DFT results

Q: What does r²SCAN+rVV10 give for PtSi(101) on a Mg(0001) substrate?
A: The W_sep is 2.56 J/m2, the closest atomic contact across the interface is 2.68 Å and the contact potential difference V_CPD is 1.17 eV.

Q: What does r²SCAN+rVV10 give for SrTiO3(100) on a Sr2ZnN2(001) substrate?
A: The W_sep is 3.28 J/m2, the closest atomic contact across the interface is 2.05 Å and the interface dipole barrier is 3.80 eV.

Q: What does r²SCAN+rVV10 give for Ta(110) on YAlO3(100) (orthorhombic perovskite structure) (remark: this method failed a lab check: a work of adhesion's change between two substrates)?
A: The W_sep is 1.95 J/m2, the metal–substrate work of adhesion W_a (not exceeding 2σ_metal) is 1.95 J/m2 and the equilibrium contact angle is 109 °.

Task: estimate the r²SCAN+rVV10 result for Bi2Se3(0001) on a Sb2Te3(0001) substrate.
Answer: W_sep 0.33 J/m2, closest atomic contact across the interface 3.72 Å and interface dipole barrier 0.34 eV